| Compound | Space group | Functional | Result |
|---|---|---|---|
| CuBa₂ | C2/m | r2SCAN+rVV10 | free-carrier plasma frequency 2.18 eV; √⟨v_F²⟩ 2.86 ×10⁵ m/s; ω_p,min 1.77 eV; max. plasma freq. 2.67 eV |
| CsAgMgTe2 | I-4m2 | r2SCAN+SOC | depth of the split-off band below the valence-band maximum 0.62 eV; magnitude of the valence-band spin splitting 0.00 meV; magnitude of the conduction-band spin splitting 0.00 meV |